Computed values

| compound | symmetry | case | theory | unrelaxed formation energy [eV] | change of net moment [μB] |
|---|---|---|---|---|---|
| rhombohedral Sb₂Se₃ | - | V(Se)⁰ center, site 6c at 0 0 0.22, Se-rich | r2SCAN+rVV10 | 1.77 | 0.0 |
| Sr₃Sc(BO₃)₃ | R3̄, #148 | V(B)⁰ center, B-rich | r²SCAN | 10.78 | 1 |
| VCoSi | Pnma | neutral Si vacancy, Si-rich | r²SCAN | 4.58 | 0.2 |
| SrPdP | P6₃/mmc, #194 | V(Sr)⁰ center, Sr-rich | r²SCAN | 4.69 | 0.0 |
| YCu₄Al₈ | I4/mmm, #139 | V(Al)⁰ center, site 8j at 0.28 0.5 0, Al-rich | r²SCAN | 0.85 | 0.0 |